DFT (r2SCAN) predicts that Au₈Cu₂Pd₃ (P2/m) has a volume of the unit cell (13 atoms) of 213.5 Å³. DFT (PBE) gives Gd₄N₂S₃ (Pnnm) a unit cell volume (18 atoms) of 379.8 Å³ and a volume per atom of 21.10 Å³.